Computed values

Ga2ZnIr4Sc (space group P4/mmm)
functional: r2SCAN
Ga 4s electron count per atom (filled states): 1.2
DOS-weighted average of E − E_F over occupied Ga 4s states: -7.98 eV
Ga 4p electron count per atom (filled states): 2.4
DOS-weighted average of E − E_F over occupied Ga 4p states: -4.50 eV

Rh6CoCr (space group P4/mmm)
functional: r2SCAN
Cr 3d electron count per atom (filled states): 4.9
DOS-weighted average of E − E_F over occupied Cr 3d states: -2.26 eV
Co 3d electron count per atom (filled states): 7.5
DOS-weighted average of E − E_F over occupied Co 3d states: -2.92 eV
Rh 4d electron count per atom (filled states): 8.2
DOS-weighted average of E − E_F over occupied Rh 4d states: -3.01 eV

ytterbium monoxide (YbO) (space group Fm-3m)
functional: r2SCAN
Yb 5d electron count per atom (filled states): 1.1
DOS-weighted average of E − E_F over occupied Yb 5d states: -4.96 eV
Yb 4f electron count per atom (filled states): 13.7
DOS-weighted average of E − E_F over occupied Yb 4f states: -0.31 eV
O 2p electron count per atom (filled states): 4.8
DOS-weighted average of E − E_F over occupied O 2p states: -5.88 eV

Ga2AuNiBa (space group P4/nmm)
functional: r2SCAN
Ga 4s electron count per atom (filled states): 1.4
DOS-weighted average of E − E_F over occupied Ga 4s states: -6.16 eV
Ga 4p electron count per atom (filled states): 2.4
DOS-weighted average of E − E_F over occupied Ga 4p states: -2.74 eV

Pu2NaF8 (space group P-1)
functional: r2SCAN+U
Pu 6d electron count per atom (filled states): 1.0
DOS-weighted average of E − E_F over occupied Pu 6d states: -6.10 eV
Pu 5f electron count per atom (filled states): 4.8
DOS-weighted average of E − E_F over occupied Pu 5f states: -2.21 eV
F 2p electron count per atom (filled states): 5.5
DOS-weighted average of E − E_F over occupied F 2p states: -5.10 eV

RhRuYB2 (space group I-4m2)
functional: r2SCAN
Y 4d electron count per atom (filled states): 1.8
DOS-weighted average of E − E_F over occupied Y 4d states: -2.93 eV
Ru 4d electron count per atom (filled states): 7.3
DOS-weighted average of E − E_F over occupied Ru 4d states: -3.06 eV
Rh 4d electron count per atom (filled states): 8.1
DOS-weighted average of E − E_F over occupied Rh 4d states: -3.60 eV

VCrMn2Te6 (space group R3)
functional: r2SCAN+rVV10
Te 5s electron count per atom (filled states): 1.8
DOS-weighted average of E − E_F over occupied Te 5s states: -11.40 eV
Te 5p electron count per atom (filled states): 4.5
DOS-weighted average of E − E_F over occupied Te 5p states: -3.01 eV

GaTbRb2Si4O12 (space group C2/c)
functional: r2SCAN
Ga 4p electron count per atom (filled states): 0.8
gallium 4p band centre (filled states only, valence band top at zero): -4.04 eV
Si 3p electron count per atom (filled states): 0.9
silicon 3p band centre (filled states only, valence band top at zero): -4.33 eV
O 2p electron count per atom (filled states): 5.1
oxygen 2p band centre (filled states only, valence band top at zero): -2.52 eV

NiScLiSi (space group F-43m)
functional: r2SCAN
Sc 3d electron count per atom (filled states): 2.1
scandium 3d band centre (filled states only, valence band top at zero): -2.02 eV
Ni 3d electron count per atom (filled states): 8.9
nickel 3d band centre (filled states only, valence band top at zero): -2.05 eV
Si 3p electron count per atom (filled states): 3.6
silicon 3p band centre (filled states only, valence band top at zero): -2.97 eV

WV2Te6 (space group C2/m)
functional: r2SCAN+rVV10
V 3d electron count per atom (filled states): 3.9
DOS-weighted average of E − E_F over occupied V 3d states: -1.85 eV
W 5d electron count per atom (filled states): 5.2
DOS-weighted average of E − E_F over occupied W 5d states: -2.77 eV
Te 5s electron count per atom (filled states): 1.8
DOS-weighted average of E − E_F over occupied Te 5s states: -11.45 eV

PtPd4Mn (space group Cmmm)
functional: r2SCAN
Mn 3d electron count per atom (filled states): 5.4
DOS-weighted average of E − E_F over occupied Mn 3d states: -2.78 eV
Pd 4d electron count per atom (filled states): 9.3
DOS-weighted average of E − E_F over occupied Pd 4d states: -2.67 eV
Pt 5d electron count per atom (filled states): 9.0
DOS-weighted average of E − E_F over occupied Pt 5d states: -3.08 eV

ScSe2 (space group C2/m)
functional: r2SCAN
Sc 3d electron count per atom (filled states): 1.6
Se 4p electron count per atom (filled states): 4.6
selenium 4p band centre (filled states only, valence band top at zero): -2.81 eV

Ti4Ge2CN (space group P-3m1)
functional: r2SCAN
C 2p electron count per atom (filled states): 3.3
DOS-weighted average of E − E_F over occupied C 2p states: -3.68 eV
N 2p electron count per atom (filled states): 4.1
DOS-weighted average of E − E_F over occupied N 2p states: -5.72 eV

Nb2ThSrO8 (space group I-4)
functional: r2SCAN
O 2p electron count per atom (filled states): 4.8
oxygen 2p band centre (filled states only, valence band top at zero): -1.86 eV

Al3Ga4AgSr2 (space group P-4m2)
functional: r2SCAN
Al 3p electron count per atom (filled states): 2.3
DOS-weighted average of E − E_F over occupied Al 3p states: -3.24 eV

Sc2YSe3 (space group Immm)
functional: r2SCAN
Y 4d electron count per atom (filled states): 2.3
Sc 3d electron count per atom (filled states): 2.0
DOS-weighted average of E − E_F over occupied Sc 3d states: -3.10 eV
Se 4p electron count per atom (filled states): 4.7
DOS-weighted average of E − E_F over occupied Se 4p states: -5.27 eV

BiAuZr6 (space group I4/mmm)
functional: r2SCAN
Bi 6p electron count per atom (filled states): 3.6
DOS-weighted average of E − E_F over occupied Bi 6p states: -3.34 eV

Ta7Nb3 (space group P21/m)
functional: r2SCAN
Ta 5d electron count per atom (filled states): 4.0
DOS-weighted average of E − E_F over occupied Ta 5d states: -1.69 eV
Nb 4d electron count per atom (filled states): 4.3
DOS-weighted average of E − E_F over occupied Nb 4d states: -1.69 eV

Nb8PtS20 (space group C2/m)
functional: r2SCAN+rVV10
Pt 5d electron count per atom (filled states): 8.5
DOS-weighted average of E − E_F over occupied Pt 5d states: -3.54 eV
Nb 4d electron count per atom (filled states): 4.0
S 3p electron count per atom (filled states): 4.3
DOS-weighted average of E − E_F over occupied S 3p states: -3.55 eV

La2Au5Zn5 (space group Pmmm)
functional: r2SCAN
La 5d electron count per atom (filled states): 2.6
DOS-weighted average of E − E_F over occupied La 5d states: -2.54 eV
La 4f electron count per atom (filled states): 0.2
DOS-weighted average of E − E_F over occupied La 4f states: -2.45 eV
Au 5d electron count per atom (filled states): 9.7
DOS-weighted average of E − E_F over occupied Au 5d states: -4.99 eV

GdNO5H2 (space group P21)
functional: r2SCAN+rVV10
Gd 5d electron count per atom (filled states): 1.1
gadolinium 5d band centre (filled states only, valence band top at zero): -2.70 eV
Gd 4f electron count per atom (filled states): 7.1
gadolinium 4f band centre (filled states only, valence band top at zero): -1.95 eV
N 2p electron count per atom (filled states): 1.8
nitrogen 2p band centre (filled states only, valence band top at zero): -7.66 eV

Ga4Co3 (space group R-3m)
functional: r2SCAN
Co 3d electron count per atom (filled states): 8.0
DOS-weighted average of E − E_F over occupied Co 3d states: -1.64 eV
Ga 4s electron count per atom (filled states): 1.1
DOS-weighted average of E − E_F over occupied Ga 4s states: -7.18 eV
Ga 4p electron count per atom (filled states): 2.2
DOS-weighted average of E − E_F over occupied Ga 4p states: -4.15 eV

Nb3Fe8Ga (space group R3m)
functional: r2SCAN
Ga 4p electron count per atom (filled states): 2.7
DOS-weighted average of E − E_F over occupied Ga 4p states: -3.67 eV

BiRuO4 (space group Cmcm)
functional: r2SCAN
Bi 6s electron count per atom (filled states): 1.8
bismuth 6s band centre (filled states only, valence band top at zero): -9.03 eV
Bi 6p electron count per atom (filled states): 1.3
bismuth 6p band centre (filled states only, valence band top at zero): -4.29 eV
Ru 4d electron count per atom (filled states): 5.6
ruthenium 4d band centre (filled states only, valence band top at zero): -4.66 eV

α-ThSi2-type lanthanum digermanide
functional: r2SCAN
La 5d electron count per atom (filled states): 2.1
DOS-weighted average of E − E_F over occupied La 5d states: -2.51 eV
La 4f electron count per atom (filled states): 0.2
DOS-weighted average of E − E_F over occupied La 4f states: -1.61 eV
Ge 4s electron count per atom (filled states): 1.4
DOS-weighted average of E − E_F over occupied Ge 4s states: -8.65 eV

Ta4Y10O25 (space group Pm)
functional: r2SCAN
Y 4d electron count per atom (filled states): 1.1
yttrium 4d band centre (filled states only, valence band top at zero): -2.51 eV
Ta 5d electron count per atom (filled states): 2.3
tantalum 5d band centre (filled states only, valence band top at zero): -4.05 eV
O 2p electron count per atom (filled states): 4.9
oxygen 2p band centre (filled states only, valence band top at zero): -2.13 eV

KEu(SO4)F (space group P-1)
functional: r2SCAN
S 3p electron count per atom (filled states): 1.2
sulfur 3p band centre (filled states only, valence band top at zero): -10.86 eV
O 2p electron count per atom (filled states): 4.7
oxygen 2p band centre (filled states only, valence band top at zero): -7.35 eV
F 2p electron count per atom (filled states): 5.6
fluorine 2p band centre (filled states only, valence band top at zero): -6.76 eV

C12H8O4 (space group P-1)
functional: r2SCAN+rVV10
C 2p electron count per atom (filled states): 2.6
carbon 2p band centre (filled states only, valence band top at zero): -5.10 eV
H 1s electron count per atom (filled states): 0.6
hydrogen 1s band centre (filled states only, valence band top at zero): -6.28 eV
O 2p electron count per atom (filled states): 4.6
oxygen 2p band centre (filled states only, valence band top at zero): -4.71 eV

In2Y5Si (space group Pbam)
functional: r2SCAN
Si 3p electron count per atom (filled states): 3.2
DOS-weighted average of E − E_F over occupied Si 3p states: -2.20 eV

Ag8In4Ga (space group Pmm2)
functional: r2SCAN
Ga 4s electron count per atom (filled states): 1.4
DOS-weighted average of E − E_F over occupied Ga 4s states: -6.26 eV
Ga 4p electron count per atom (filled states): 2.3
DOS-weighted average of E − E_F over occupied Ga 4p states: -3.18 eV

Zn5Ni2CoMg2 (space group P4/mbm)
functional: r2SCAN
Co 3d electron count per atom (filled states): 7.9
DOS-weighted average of E − E_F over occupied Co 3d states: -2.50 eV
Ni 3d electron count per atom (filled states): 9.1
DOS-weighted average of E − E_F over occupied Ni 3d states: -1.91 eV
Zn 3d electron count per atom (filled states): 10
DOS-weighted average of E − E_F over occupied Zn 3d states: -7.63 eV

BiAuMg2 (space group P4/mmm)
functional: r2SCAN
Au 5d electron count per atom (filled states): 9.8
DOS-weighted average of E − E_F over occupied Au 5d states: -5.17 eV
Bi 6s electron count per atom (filled states): 1.9
DOS-weighted average of E − E_F over occupied Bi 6s states: -11.17 eV
Bi 6p electron count per atom (filled states): 3.9
DOS-weighted average of E − E_F over occupied Bi 6p states: -3.11 eV